We ran PET-OMat-S (machine-learned potential) on LaPtGeSi (Cmcm, orthorhombic) and found that its cell volume (Z = 4) is 328.7 Å³ and its volume per atom is 20.54 Å³.